r2SCAN gives BaMg2Si2O7 (space group C2/c) (+1.5% biaxial strain in the (001) plane) a lowest optical phonon frequency at Γ (imaginary shown as negative) of 55.17 cm⁻¹.
r2SCAN predicts that monoclinic GeBiF5 (space group C2/c) has a lowest optical phonon frequency at Γ (imaginary shown as negative) of -156.0 cm⁻¹, a one-third of the trace of the high-frequency dielectric tensor of 2.853 and a n_avg (long-wavelength limit, mean over directions) of 1.689.
HSE06 gives Au2SnSb (space group R-3m) (+1.5% biaxial strain in the (11-20) plane, other dimensions held) a lowest optical phonon frequency at Γ (imaginary shown as negative) of 66.96 cm⁻¹.
MACE-MPA-0 (machine-learned potential) gives trigonal NaLiZnSe2 (space group P3m1) a lowest optical phonon frequency at Γ (imaginary shown as negative) of 69.96 cm⁻¹.
LDA gives rhombohedral ZrOHI (space group R-3m) a lowest optical phonon frequency at Γ (imaginary shown as negative) of 58.74 cm⁻¹.
LDA+U gives tetragonal KNa2VO4 (space group I-42m) (P = 5 GPa) a lowest optical phonon frequency at Γ (imaginary shown as negative) of 149.6 cm⁻¹.
HSE06 predicts that trigonal MgMnTeO6 (space group P312) (remark: not the ground state) has a lowest optical phonon frequency at Γ (imaginary shown as negative) of 191.4 cm⁻¹.
r2SCAN predicts that monoclinic RbCsAg3AuP2 (space group Cm) has a lowest optical phonon frequency at Γ (imaginary shown as negative) of 32.72 cm⁻¹.